DFT results

With r2SCAN, we obtain for Mg5HfRh6 in Cmmm a unit cell volume (24 atoms) of 362.9 Å³.
With SevenNet-l3i5 (machine-learned potential), we obtain for orthorhombic Cs2TaNbO6 in Pmm2 a cell volume V of 188.4 Å³, a number of formula units Z of 1 and a volume per atom of 18.84 Å³.
With PBEsol, we obtain for tetragonal B3N2P in I-4m2 a unit-cell volume of 91.19 Å³, a number of formula units Z of 2 and a volume per atom of 7.599 Å³.
Calculations on PtNi2Si3 in R3m with PBEsol yield a unit cell volume (hexagonal axes, Z = 3) of 242.9 Å³ and a volume per atom of 13.49 Å³.